ReNb3Se8 (Cm, No. 8), ultrathin sheet, 1 layer by r2SCAN+D3(BJ) => cleavage energy 0.45 J/m2
H4NI (P4/nmm), sheet, 2 layers by rVV10 => cleavage energy 0.43 J/m2
ZrTeHI (R3m), sheet, 1 layer by DFT-LDA => cleavage energy 0.24 J/m2
SnSi4C3Ge2 (Imm2, No. 44), ultrathin sheet, 1 layer by rev-vdW-DF2 => cleavage energy 0.29 J/m2
NbSn3S8 (P2/m), sheet, 2 layers by rVV10 => cleavage energy 0.36 J/m2
Al2Se3 (P3m1, No. 156), ultrathin sheet, 3 layers by PET-MAD-S 1.6+D3(BJ) (machine-learned potential) => cleavage energy 0.40 J/m2
Ga3In3S2Te4 (Cm, No. 8), ultrathin sheet, 3 layers by HSE06+D3 => cleavage energy 0.18 J/m2
CBiO3 (R-3m, No. 166), ultrathin sheet, 1 layer by r2SCAN+D3(BJ) => cleavage energy 0.41 J/m2
PtSn2S6 (C2/m, No. 12), ultrathin sheet, 1 layer by rVV10 => cleavage energy 0.38 J/m2
AlB2N3 (P63/mcm), sheet, 5 layers by rVV10 => cleavage energy 0.37 J/m2
HgSe (Pnma, No. 62), ultrathin sheet, 3 layers by r2SCAN+D3(BJ) => cleavage energy 0.48 J/m2
TeAsI (P21/m), sheet, 2 layers by rVV10 => cleavage energy 0.36 J/m2